{"formula": "Zr2PdSb3", "sg": "#115", "case": "+1.5% biaxial strain in the (001) plane", "xc": "SCAN", "calculated band gap [eV]": 0.00}
{"formula": "Y3GeO7", "sg": "C2221", "xc": "HSE06", "calculated band gap [eV]": 1.64}
{"formula": "In6AlP3As4", "sg": "#160", "case": "at 1 GPa", "xc": "GGA-PBEsol", "calculated band gap [eV]": 0.00}
{"formula": "PtMo2Se2Te4", "sg": "#187", "case": "-1% biaxial strain in the (0001) plane", "xc": "r²SCAN", "calculated band gap [eV]": 0.00}
{"formula": "SrMgTi2N4", "sg": "#99", "xc": "GW (G0W0 from r2SCAN)", "calculated band gap [eV]": 1.94}
{"formula": "hafnium(IV) telluride", "sg": "#122", "xc": "HSE06", "calculated band gap [eV]": 1.52}
{"formula": "Fr2AgBiBr6", "sg": "#225", "xc": "HSEsol", "calculated band gap [eV]": 2.00}
{"formula": "YbV2O6", "sg": "C2/m", "xc": "r2SCAN+U", "calculated band gap [eV]": 0.00}
{"formula": "PbZn4S3Se2", "sg": "I4mm", "xc": "HSE06", "calculated band gap [eV]": 0.00}
{"formula": "Nb2FeRh5", "sg": "#55", "xc": "r²SCAN", "calculated band gap [eV]": 0.00}
{"formula": "zinc blende Si0.5Ge0.5", "xc": "HSE06", "calculated band gap [eV]": 1.19, "measured": "Si0.5Ge0.5 (alloy, amorphous): optical gap 1.45 eV (film, hydrogenated a-Si,Ge:H, about 50 at.% Ge, glow discharge, Tauc plot)"}
{"formula": "manganese(II) selenate", "sg": "#63", "xc": "GW (G0W0 from r2SCAN)", "calculated band gap [eV]": 4.10}
{"formula": "NaCl-type stannous sulfide", "xc": "mBEEF", "calculated band gap [eV]": 0.00, "measured": "SnS (Pnma): band gap 1.1 eV"}
{"formula": "Ba2CaPd4Sb3", "sg": "#115", "xc": "r2SCAN+rVV10", "calculated band gap [eV]": 0.00}
{"formula": "MgHf2Au6", "sg": "#12", "xc": "r²SCAN", "calculated band gap [eV]": 0.00}
{"formula": "BaTi2F10", "sg": "#15", "xc": "HSE06", "calculated band gap [eV]": 6.20}